Computed values

Ru (ruthenium), under biaxial strain of +0.8% in the (0001) plane | HSE | DOS near E_F (about ±0.2 eV) 0.581 states/eV per atom | average electron speed at the Fermi level 9.173 10⁵ m/s | strain energy 3.579 meV per atom | average in-plane stress (σ_xx + σ_yy)/2 (tensile > 0) 5.558 GPa